Calculated properties

Sn₂ZnBa₂ (C2/m) | DFT-r2SCAN | Sn 5p orbital occupancy per atom: 3.8 | tin 5p band centre (filled states only, Fermi level at zero): -1.95 eV
Ti₂CaSrN₄ (P4mm) | DFT-r2SCAN | largest component of the Pockels tensor: 1.04 pm/V | maximum electro-optic figure of merit n³r: 20.2 pm/V | highest n³r normalized by the relative permittivity in the field direction: 0.63 pm/V
BiSbSe₃ (Pmn2₁), 2D form, 3 ML | HSEsol (remark: doubtful) | VBM depth below vacuum: 5.34 eV
CuLaSrTe₃ (Pnma) | r2SCAN+rVV10 | CBM effective mass: 0.61 m_e
hexagonal Gd2O3 (P-3m1), +1.5% biaxial strain in the (10-10) plane | DFT-r2SCAN | largest atomic spin magnetic moment: 6.752 Bohr magnetons | strain energy: 2.375 meV/atom | average in-plane normal stress (+ tensile, − compressive): 1.900 GPa
YbAgSb (Pnma) | DFT-r2SCAN | interband part of Im ε(ω) at a photon energy of 3 eV: 17 | interband part of Im ε(ω) at a photon energy of 5 eV: 6.4
nickel titanium trioxide (P1) | r2SCAN+U shifted to the HSE06 gap | 589 nm refractive index along an indicatrix axis inclined at 36° to a: 2.29 | index of refraction at 589 nm along a principal axis tilted 48° from b: 2.37 | refractive index n for 589 nm light polarised at 47° to the c axis: 2.38
PtSnS₃Se (Cm), 2D form, layer number N = 1 | rVV10 | energy of cleavage: 0.40 J/m^2
ZrCuBiS₄ (Imma) | DFT-r2SCAN | root mean square displacement (RMSD) of Zr along the crystallographic a axis at 298 K: 0.086 Å | RMS atomic displacement (Zr, b axis, 298 K): 0.101 Å | root-mean-square displacement of zirconium along the c axis at 298 K: 0.089 Å | root mean square displacement (RMSD) of S along the crystallographic a axis at 298 K: 0.090 Å | RMS atomic displacement (S, b axis, 298 K): 0.095 Å | root-mean-square displacement of sulfur along the c axis at 298 K: 0.090 Å
AuRh₃B (R3̄m) | DFT-r2SCAN | ħω_p: 4.99 eV | rms band velocity at the Fermi level: 4.19 ×10⁵ m/s | product of electrical resistivity ρ and carrier mean free path λ: 9.13 ×10⁻¹⁶ Ω m² | min. plasma freq.: 3.08 eV | largest principal plasma frequency: 5.71 eV | resistivity–mean free path product along the best axis: 7.18 ×10⁻¹⁶ Ω m²
ZnBa₃ON₂ (P4/mmm), valence-band holes | HSE06 + spin-orbit coupling | S at carrier concentration 1e+18 cm⁻³ and T = 600 K: 696 uV/K | S at carrier concentration 1e+19 cm⁻³ and T = 600 K: 498 uV/K | S at carrier concentration 1e+20 cm⁻³ and T = 600 K: 309 uV/K | S at carrier concentration 1e+21 cm⁻³ and T = 600 K: 154 uV/K
L12 NbRu3 (Pm-3m), (111) surface, ending in NbRu3 over NbRu3 | DFT-r2SCAN | mean tensile surface stress (τ_11 + τ_22)/2: 2.3 N/m
hexagonal gallium mononitride, -1.2% uniaxial strain parallel to [112̄0] | DFT-r2SCAN | a-axis lattice constant: 3.189 Å | lattice parameter c: 5.203 Å | calculated density: 6.118 g/cm³ | average nearest-neighbor distance: 1.943 Å | shortest center-to-vertex distance in the Ga coordination polyhedron: 1.943 Å | first-shell Ga bond distance (max.): 1.955 Å; vs experiment: unstrained GaN (P63mc): density 6.11 g/cm³; unstrained GaN (hexagonal, P63mc): a = 3.189, c = 5.182 Å (300 K)
amorphous Co₇₃Hf₂₀Zr₇ | DFT-r2SCAN (remark: a learned potential made the glass) | mass density (ρ): 10.4 g/cm³
Ir₅CrAs (P4/mmm) | PBEsol+DMFT | max. long-lived d moment (PM state): 0.684 Bohr magnetons | max. instantaneous d moment: 2.110 Bohr magnetons | quasiparticle mass renormalization: 1.347
CuSr₂P₂O₈(001) slab (C2/m), 12.6 Å thick film | DFT-PBEsol (remark: not the ground state) | VBM depth below vacuum: 5.36 eV
Mg₃B₄O (R3̄m) | DFT-r2SCAN | logarithmic average phonon frequency ω_log in r2SCAN: 59.1 meV | r2SCAN London penetration depth λ_L in the clean limit: 54 nm | clean-limit coherence length (r2SCAN): 38 nm | spread of SC gap Δ(k) over the FS, r2SCAN: 162 % | λ⟨ω²⟩ (r2SCAN): 2835 meV²
Cs3H2F (Immm) | DFT (LDA) | V/N: 26.7 A^3/atom
Pmmn CuTe(001) on Pmc21 AlInN2(010) [wurtzite (10-10)] | r2SCAN+rVV10 with HSE06 band edges (remark: this method failed a lab check: a barrier's change between two metals on one substrate) | n-type Schottky barrier height: 1.35 eV | p-type Schottky barrier height: 1.17 eV
CrAl₇Bi₄O₁₈ (P2) | r2SCAN+U | shear modulus: 75.4 GPa | Young's modulus: 187 GPa | Poisson's ratio σ: 0.24 | calculated density: 6.24 g/cm³ | bulk modulus: 119 GPa | universal anisotropy index (5G_V/G_R + K_V/K_R − 6): 0.33
InZnAg (P4/nmm) | DFT-r2SCAN | ε_1 at 633 nm: -33 | imaginary permittivity ε″ at 633 nm: 31
InCuGeSe₄ (I4̄) | r2SCAN+rVV10 | vibrational free energy at 50 K: 27 meV/atom | vibrational free energy at 100 K: 21 meV/atom | vibrational free energy at 200 K: -2 meV/atom | vibrational free energy at 298 K: -36 meV/atom | vibrational free energy at 600 K: -184 meV/atom | vibrational free energy at 1000 K: -440 meV/atom
Nb₂B₃ (Cmcm), dilute-limit Si incorporation | DFT-r2SCAN (remark: it replaces B) | enthalpy of dissolution per solute atom at saturation: 1.40 eV | ΔV on adding the solute: 7.8 Å³ per solute atom
InSbSe (Pm), evaluated at temperature T = 300 K | r2SCAN+rVV10 | cubic anharmonic force as a percentage of the harmonic force at classical thermal displacements: 19 | percentage of the inverse lifetime of heat-carrying phonons due to four-phonon collisions: 13 | coherences' conductivity κ_C as a percentage of total lattice thermal conductivity: 1
AgCuHgSiS4 (I-4) | DFT-HSE06 | calculated bandgap energy: 1.46 eV
diboron trioxide(100) slab (Ia3̄) | DFT-r2SCAN | surface energy γ: 0.22 J/m^2; vs experiment: B2O3 (phase not stated): mean surface energy 0.096 J/m² (solid)
Cr₄MoW₃ (P4/mmm) | DFT-r2SCAN | average atomic basin volume of tungsten from Bader analysis: 16.7 Å³ | average atomic basin volume of molybdenum from Bader analysis: 15.7 Å³ | average atomic basin volume of chromium from Bader analysis: 10.9 Å³
ZnOsNa₂C₆N₆ (Fm3̄m) | DFT-PBEsol | CBM effective mass: 0.74 m_e
alpha-trisilicon tetranitride, Crᵢ defect | r2SCAN with HSE06 band edges (remark: further charges may be stable) | number of unpaired electrons (q = +3): 3 | number of unpaired electrons (q = +2): 4 | number of unpaired electrons (q = +1): 5 | number of unpaired electrons (q = -3): 3
RhPdO₂(101̄1) slab (R3̄m), half a plane of Pd termination above O | DFT-r2SCAN | Pd surface-atom displacement along the outward normal, referenced to the slab center: -0.60 Å
BaZnB2O5 (C2), electrons | r2SCAN + spin-orbit coupling | S at carrier concentration 1e+18 cm⁻³ and T = 300 K: -410 uV/K | S at carrier concentration 1e+19 cm⁻³ and T = 300 K: -219 uV/K | S at carrier concentration 1e+20 cm⁻³ and T = 300 K: -72 uV/K
ScPt2Al3 (P6/mmm), on the lattice of YPt2Al3 | PET-OMAD-S (machine-learned potential) (remark: without LO-TO splitting) | top zone-centre optical mode: 470 cm⁻¹